Computed values

## Sr4AlRuO8 (space group Cmmm)
r²SCAN results
antiferromagnetic-to-paramagnetic transition temperature: 40 K
magnetic ordering temperature in the mean-field approximation: 97 K
Curie-Weiss temperature θCW: -100 K
magnon energy bandwidth: 17 meV
maximum magnon velocity: 10 km s⁻¹

## Na2TaCl6 (space group P21/c)
r2SCAN+rVV10 results
Ta NQCC (absolute value): 1758 MHz
Ta NQR frequency ν_NQR (highest line): 372 MHz